First-principles data

When triclinic SiAs₂Se₇ in P1̄ is calculated with r²SCAN+rVV10, the net magnetic moment μ is 0.00 Bohr magnetons per atom.
We ran rVV10 on AlB2-type CrB2 in P6/mmm and found that its net magnetic moment μ is 0.00 Bohr magnetons per atom.